{"formula": "InAuTe2", "sg": "P3m1", "xc": "LDA", "cell volume [Å³]": 126.8, "number of atoms in the cell": 4, "volume per atom [Å³]": 31.70}
{"formula": "In2BiS", "sg": "P4/mmm", "xc": "r²SCAN+SOC", "cell volume (Z = 1) [Å³]": 107.7}
{"formula": "CsInBr2", "sg": "R-3m", "xc": "CHGNet 0.3.0 (machine-learned potential)", "cell volume (hexagonal axes) [Å³]": 524.2, "number of formula units Z": 3, "volume per atom [Å³]": 43.68}
{"formula": "Hf2ZrC3", "sg": "P21/m", "xc": "GGA-PBE", "cell volume [Å³]": 153.3, "number of formula units Z": 2, "volume per atom [Å³]": 12.78}
{"formula": "SnInSb", "sg": "P6_3mc", "xc": "GGA-PBEsol", "cell volume (6 atoms) [Å³]": 172.2}
{"formula": "H", "sg": "Cmmm", "xc": "LDA", "cell volume (4 atoms) [Å³]": 34.30}
{"formula": "CoTi", "sg": "P-6m2", "xc": "GGA-PBE", "cell volume (Z = 1) [Å³]": 27.08, "volume per atom [Å³]": 13.54}
{"formula": "ZrRaS3", "sg": "Pm-3m", "xc": "r²SCAN+rVV10", "cell volume (Z = 1) [Å³]": 128.2, "volume per atom [Å³]": 25.63}
{"formula": "ordered MgSe0.5Te0.5", "sg": "I-42d", "xc": "PET-OMat-S (machine-learned potential)", "cell volume (16 atoms) [Å³]": 488.2}
{"formula": "NbV4N5", "sg": "R-3m", "xc": "MACE-MPA-0 (machine-learned potential)", "cell volume (hexagonal axes) [Å³]": 269.8, "number of formula units Z": 3}
{"formula": "NiCuYS4", "sg": "Pc", "xc": "r²SCAN+rVV10", "cell volume [Å³]": 978.9, "number of formula units Z": 8}
{"formula": "HfSi2N4", "sg": "Cc", "xc": "r²SCAN", "cell volume [Å³]": 299.0, "number of formula units Z": 4}
{"formula": "Al6FeY2", "sg": "Fm-3m", "xc": "MACE-MPA-0 (machine-learned potential)", "cell volume [Å³]": 654.9, "number of atoms in the cell": 36}
{"formula": "ScAg2Al", "sg": "Fm-3m", "xc": "MACE-MPA-0 (machine-learned potential)", "cell volume [Å³]": 288.8, "number of formula units Z": 4}
{"formula": "Sc4CON2", "sg": "R-3m", "xc": "r²SCAN", "cell volume (hexagonal axes) [Å³]": 562.6, "number of formula units Z": 6}
{"formula": "Mn5Ga2Si", "sg": "I4/mmm", "xc": "r²SCAN", "cell volume (Z = 2) [Å³]": 205.0, "volume per atom [Å³]": 12.81}